Simulation summary

1. Sc2Mo3O12 (scandium molybdenum oxide) (Pbcn), holes: HSE (remark: The holes are so heavy that they may hop rather than move in bands, which the calculation assumes) maximum power factor per unit relaxation time (PF/τ) at 300 K 6.0 ×10¹⁰ W/(m K² s)
2. 2H-WSe2 (P63/mmc), holes: r²SCAN+SOC (remark: The undoped crystal's own electrons and holes change the coefficient by 10 μV/K or more up to 10¹⁸ per cm³ at 900 K, and the second set's often at heavier doping and lower temperature too. Those values hang on the gap, and on giving electrons and holes the same relaxation time. r2SCAN usually makes a gap too narrow. HSE06 gives these bands a gap of 1.40 eV) maximum power factor divided by relaxation time at 300 K with a Seebeck coefficient magnitude of at least 100 μV/K 10 ×10¹⁰ W/(m K² s)
3. MgPtO3 (magnesium platinum oxide) (R3c), electron carriers: HSE06+SOC maximum power factor per unit relaxation time (PF/τ) at 300 K 27 ×10¹⁰ W/(m K² s), maximum power factor per unit relaxation time (PF/τ) at 600 K 61 ×10¹⁰ W/(m K² s), maximum power factor per unit relaxation time (PF/τ) at 900 K 82 ×10¹⁰ W/(m K² s)
4. triclinic BiTaO4, electron carriers: HSE06+SOC maximum power factor per unit relaxation time (PF/τ) at 300 K 11 ×10¹⁰ W/(m K² s), maximum power factor per unit relaxation time (PF/τ) at 600 K 16 ×10¹⁰ W/(m K² s), maximum power factor per unit relaxation time (PF/τ) at 900 K 17 ×10¹⁰ W/(m K² s)
5. rhombohedral BaCeO3 (R-3c), holes: HSE06+SOC maximum power factor divided by relaxation time at 300 K with a Seebeck coefficient magnitude of at least 100 μV/K 11 ×10¹⁰ W/(m K² s)
6. Sr2Ca3Sb4 (strontium calcium antimonide) (P21/c), holes: r²SCAN+SOC (remark: The undoped crystal's own electrons and holes change the coefficient by 10 μV/K or more up to 10¹⁸ per cm³ at 300 K, up to 10²⁰ at 600 K and up to 10²⁰ at 900 K, and the second set's often at heavier doping and lower temperature too. Those values, of which some even have their sign reversed, hang on the gap, and on giving electrons and holes the same relaxation time. r2SCAN usually makes a gap too narrow. HSE06 gives these bands a gap of 0.52 eV) maximum power factor divided by relaxation time at 300 K with a Seebeck coefficient magnitude of at least 100 μV/K 8.6 ×10¹⁰ W/(m K² s)
7. BaLa2In2S7 (barium lanthanum indium sulfide) (Pbam), electron carriers: HSE06+SOC maximum power factor per unit relaxation time (PF/τ) at 600 K 10 ×10¹⁰ W/(m K² s), maximum power factor per unit relaxation time (PF/τ) at 900 K 18 ×10¹⁰ W/(m K² s)
8. Ag2BeGeS4 (I-4), electron carriers: HSE06+SOC maximum power factor divided by relaxation time at 300 K with a Seebeck coefficient magnitude of at least 100 μV/K 2.0 ×10¹⁰ W/(m K² s), maximum power factor divided by relaxation time at 600 K with a Seebeck coefficient magnitude of at least 100 μV/K 14 ×10¹⁰ W/(m K² s)
9. Ba3ZnON2 (P4/mmm), holes: HSE06+SOC maximum power factor per unit relaxation time (PF/τ) at 300 K 20 ×10¹⁰ W/(m K² s), maximum power factor per unit relaxation time (PF/τ) at 600 K 58 ×10¹⁰ W/(m K² s), maximum power factor per unit relaxation time (PF/τ) at 900 K 86 ×10¹⁰ W/(m K² s)
10. Ba2VN3 (barium vanadium nitride) (Cmce), holes: r²SCAN+SOC maximum power factor divided by relaxation time at 300 K with a Seebeck coefficient magnitude of at least 100 μV/K 5.1 ×10¹⁰ W/(m K² s)
11. MgInAlS4 (magnesium indium aluminum sulfide) (I-4), holes: r²SCAN+SOC maximum power factor per unit relaxation time (PF/τ) at 300 K 22 ×10¹⁰ W/(m K² s), maximum power factor per unit relaxation time (PF/τ) at 600 K 29 ×10¹⁰ W/(m K² s), maximum power factor per unit relaxation time (PF/τ) at 900 K 32 ×10¹⁰ W/(m K² s)
12. BiAlBr6 (bismuth aluminum bromide) (P-1), holes: r²SCAN+SOC maximum power factor per unit relaxation time (PF/τ) at 300 K 4.9 ×10¹⁰ W/(m K² s), maximum power factor per unit relaxation time (PF/τ) at 600 K 5.6 ×10¹⁰ W/(m K² s)